compound & space group & theory & result \\
\hline
ScTaS$_6$ & Pm & r²SCAN+D3(BJ) & conventional cell volume (8 atoms) 155.4 Å³ \\
NdAlGe & I41md & DFT-LDA & cell volume V (12 atoms) 253.3 Å³ \\
Ba$_2$OTe & P3m1 & PBE+D3(BJ) & unit-cell volume 153.4 Å³; number of formula units Z 1; volume per atom 38.34 Å³ \\
SrPd$_2$AuAl$_2$ & Cmmm & r2SCAN meta-GGA & cell volume V 229.2 Å³; number of formula units Z 2 \\
CaCoPt2Ga4 & R-3m & DFT (PBEsol) & conventional cell volume (hexagonal axes, Z = 3) 397.2 Å³ \\
V$_2$NiSi$_2$ & Immm & PET-OMat-S (machine-learned potential) & cell volume V (Z = 2) 127.2 Å³ \\
LiSmMo$_2$O$_8$ & P2/c & HSE06 hybrid DFT & volume of the conventional unit cell (24 atoms) 299.8 Å³ \\
α-NaFeO2-type SrHfN2 & R-3m & r2SCAN meta-GGA & cell volume V (hexagonal axes) 171.2 Å³; number of atoms in the cell 12 \\